First-principles data

When CsDyBeTe3 (Cmcm) is calculated with Boltzmann equation in r2SCAN, the wave-like tunneling fraction of the lattice thermal conductivity at 300 K calculated with r2SCAN is 9.15 %, the lattice thermal conductivity anisotropy ratio κ<sub>max</sub>/κ<sub>min</sub> at 300 K (BTE, r2SCAN) is 3.80, the smallest eigenvalue of the κ<sub>L</sub> tensor at 300 K (r2SCAN-BTE) is 0.35 W/(m K), the mode-averaged phonon linewidth normalized by frequency at 300 K with the r2SCAN meta-GGA is 4.3 % and the orientation-averaged phonon thermal conductivity at 300 K from r²SCAN Boltzmann transport calculations is 0.81 W/(m K). When monoclinic AgCdGaTe<sub>3</sub> (Cm) is calculated with Boltzmann equation in r2SCAN, the wave-like tunneling fraction of the lattice thermal conductivity at 300 K calculated with r2SCAN is 3.49 %, the lattice thermal conductivity anisotropy ratio κ<sub>max</sub>/κ<sub>min</sub> at 300 K (BTE, r2SCAN) is 1.30, the smallest eigenvalue of the κ<sub>L</sub> tensor at 300 K (r2SCAN-BTE) is 1.68 W/(m K), the mode-averaged phonon linewidth normalized by frequency at 300 K with the r2SCAN meta-GGA is 3.3 % and the orientation-averaged phonon thermal conductivity at 300 K from r²SCAN Boltzmann transport calculations is 1.89 W/(m K).